Calculated properties

compound & symmetry & method & site-resolved spin magnetic moment of V [Bohr magnetons] \\
\hline
A15 GeV$_3$ & No. 223 & vdW-DF-cx & 0.00 \\